Simulation summary

monoclinic Ta₅Zr in P2/m, No. 10; HSE06; unit-cell volume 113.0 Å³; number of formula units Z 1; volume per atom 18.84 Å³
V4Pd2C3 in P-3m1; r2SCAN; unit cell volume (Z = 1) 97.74 Å³
1T-silicon ditelluride; r²SCAN+rVV10; conventional cell volume 83.91 Å³; number of atoms in the cell 3; volume per atom 27.97 Å³
rhombohedral tungsten diboride (WB₂) in R3̄m, No. 166; rMS-RPBEl; unit cell volume (hexagonal axes, 18 atoms) 165.2 Å³; volume per atom 9.176 Å³
tetragonal In₅P₄As in I4̄m2, No. 119; LDA; volume of the conventional unit cell 508.5 Å³; number of formula units Z 2
hexagonal Mg₅SiP₂ in P6₃/mmc, No. 194; r²SCAN+rVV10; cell volume (Z = 2) 337.3 Å³
orthorhombic Pd₃Sb₂ in Ibam, No. 72; r2SCAN; unit cell volume 382.9 Å³; number of formula units Z 4
trigonal Mg₅CdS₅Se in P3m1, No. 156; PBEsol; volume of the unit cell (Z = 1) 281.7 Å³
rhombohedral CSi₇ in R3m, No. 160; GFN1-xTB (tight binding); cell volume (hexagonal axes, 24 atoms) 462.7 Å³
Rh2Cd3AuZn6 in I4mm; PBEsol; volume of the unit cell 372.1 Å³; number of formula units Z 2
monoclinic NpLa₂TlO₈ in P2/m, No. 10; r2SCAN; volume of the conventional unit cell (12 atoms) 177.5 Å³
monoclinic MoLuO₃ in P2₁/c, No. 14; r2SCAN; unit cell volume (40 atoms) 474.4 Å³
monoclinic CoPSe₄ in C2/m, No. 12; r²SCAN+rVV10; unit-cell volume 240.5 Å³; number of formula units Z 2
ZrSiO4 in P21/m; SevenNet-l3i5 (machine-learned potential); unit cell volume 133.1 Å³; number of atoms in the cell 12
tetragonal silver(I) metaphosphate (AgPO₃) in I4̄, No. 82; PBE; cell volume V 1020 Å³; number of atoms in the cell 40; volume per atom 25.51 Å³
tetragonal Ga₃Ca₅ in I4/mcm, No. 140; r2SCAN; unit cell volume 932.5 Å³; number of atoms in the cell 32; volume per atom 29.14 Å³
hexagonal Ga₄Hf₅ in P6₃/mcm, No. 193; r2SCAN; conventional cell volume 336.6 Å³; number of atoms in the cell 18; volume per atom 18.70 Å³
rhombohedral CaS₂C₂O₆Cl₆ in R3̄, No. 148; rev-vdW-DF2; cell volume V (hexagonal axes) 938.4 Å³; number of formula units Z 3
rhombohedral TiHf₄N₅ in R3̄m, No. 166; r2SCAN; cell volume V (hexagonal axes, 30 atoms) 335.7 Å³; volume per atom 11.19 Å³
YScSi2O7 in C2; PBEsol; cell volume 266.0 Å³; number of formula units Z 2
orthorhombic Ga₂AgCu₂ in Cmmm, No. 65; r2SCAN; unit cell volume (10 atoms) 152.0 Å³
orthorhombic Ni₂Ti₄Si₃Ge in Amm2, No. 38; MACE-MPA-0 (machine-learned potential); volume of the conventional unit cell 281.9 Å³; number of formula units Z 2
rhombohedral thallium bismuth diselenide (TlBiSe₂) in R3̄m, No. 166; r²SCAN+rVV10; unit-cell volume (hexagonal axes) 353.8 Å³; number of atoms in the cell 12
orthorhombic NiGd₃ in Pnma, No. 62; r2SCAN; unit cell volume (Z = 4) 436.5 Å³